Computed values

| Formula | Symmetry | Functional | Result |
|---|---|---|---|
| Pd₅PtSn₃ | No. 193 | r²SCAN | unit cell volume 301.7 Å³; number of formula units Z 2 |
| W2Ti | I4/mmm | SevenNet-0 (machine-learned potential) | cell volume (6 atoms) 95.56 Å³; volume per atom 15.93 Å³ |
| K2HfTaO6 | P4/mmm | MACE-MPA-0 (machine-learned potential) | cell volume (Z = 1) 138.5 Å³; volume per atom 13.85 Å³ |
| La₂PAs | No. 123 | r2SCAN+D4 | cell volume V 114.4 Å³; number of formula units Z 1 |